Q: What does DFT-r2SCAN give for the (10-1) surface of TmP5 (space group P21/m) (ending in 2 P over TmP2)?
A: The surface energy γ is 0.92 J m⁻².

Q: What does DFT-r2SCAN give for the (021) surface of Mg5Ga2 (space group Ibam) (ending in Mg over Mg and MgGa2)?
A: The surface energy γ is 0.83 J m⁻².

Q: What does DFT-r2SCAN give for the (001) surface of orthorhombic Sc2Mn3Fe (space group Cmcm)?
A: The surface energy γ is 1.92 J m⁻².

Q: What does DFT-r2SCAN give for the (110) surface of Co7Ni8Ga (space group Cmmm)?
A: The surface energy γ is 1.92 J m⁻².

Q: What does r²SCAN+rVV10 give for the (10-14) surface of KNbTe2 (space group P63/mmc)?
A: The surface energy γ is 0.50 J m⁻².

Q: What does DFT (LDA) give for the (100) surface of tetragonal SrPdZnGe2 (space group I-4m2) (4.3 Å film) (remark: doubtful: it includes the strain energy of another functional's geometry)?
A: The surface energy γ is 1.05 J m⁻².

Task: estimate the DFT-r2SCAN result for the (100) surface of monoclinic HgC4N2H4Br2 (space group C2/m) (17.9 Å film).
Answer: surface energy γ 0.06 J m⁻²

Q: What does DFT-r2SCAN give for the (111) surface of tetragonal TiRh4Be3 (space group P4/mmm)?
A: The surface energy γ is 2.57 J m⁻².

Task: estimate the r²SCAN+rVV10 result for the (001) surface of triclinic SrAs2S4 (space group P1) (remark: may be polar).
Answer: surface energy γ 0.29 J m⁻²

Q: What does DFT-r2SCAN give for the (15-1) surface of monoclinic Ni2Pd3 (space group C2/c)?
A: The surface energy γ is 1.56 J m⁻².

Task: estimate the DFT-r2SCAN result for the (100) surface of SrIrIn6 (space group Pmma) (ending in half a plane of In over In).
Answer: surface energy γ 0.77 J m⁻²

Task: estimate the r²SCAN+rVV10 result for the (130) surface of orthorhombic YMgInTe3 (space group Cmcm) (terminated by Mg over In).
Answer: surface energy γ 0.44 J m⁻²

Q: What does r²SCAN+rVV10 give for the (101) surface of calcium ferrite-type CaAl2O4 (space group Pnma)?
A: The surface energy γ is 1.96 J m⁻².

Task: estimate the DFT-r2SCAN result for the (001) surface of tetragonal CrCoNiCuH4 (space group I-4m2).
Answer: surface energy γ 1.13 J m⁻²

Q: What does DFT-r2SCAN give for the (110) surface of tetragonal CuMnFeS4 (space group P4122) (terminated by half a plane of Cu over Mn2Fe2S8)?
A: The surface energy γ is 0.48 J m⁻².

Task: estimate the r²SCAN+rVV10 result for the (11-20) surface of hexagonal Mg4NiRh (space group P6222) (no spin).
Answer: surface energy γ 1.40 J m⁻²

Q: What does MACE-MPA-0 (machine-learned potential) give for the (001) surface of PtNiSi (space group P4/nmm) (12.0 Å film)?
A: The surface energy γ is 1.68 J m⁻².

Task: estimate the DFT-PBEsol result for the (11-20) surface of hexagonal ZnMoN2 (space group P63mc) (5.8 Å film).
Answer: surface energy γ 2.69 J m⁻²

Q: What does DFT-r2SCAN give for the (100) surface of orthorhombic K2AgAu (space group Cmcm)?
A: The surface energy γ is 0.27 J m⁻².

Q: What does DFT-r2SCAN give for the (100) surface of tetragonal HfAuN (space group I4/mmm) (5.8 Å film)?
A: The surface energy γ is 1.57 J m⁻².

Q: What does DFT-r2SCAN give for the (012) surface of monoclinic Co3NiAlSi3 (space group P21) (no spin)?
A: The surface energy γ is 2.23 J m⁻².

Q: What does DFT-r2SCAN give for the (211) surface of SrAu3Ga4 (space group P4/mmm)?
A: The surface energy γ is 0.85 J m⁻².

Task: estimate the DFT-r2SCAN result for the (130) surface of tetragonal V4N5 (space group I4/m).
Answer: surface energy γ 1.08 J m⁻²

Q: What does DFT-r2SCAN give for the (310) surface of tetragonal Ni4RhBe4Si (space group P4/m) (no spin)?
A: The surface energy γ is 2.36 J m⁻².